## WTe2O7 (Pmn21)
r²SCAN+D4 results
unit-cell volume (Z = 2): 314.6 Å³
volume per atom: 15.73 Å³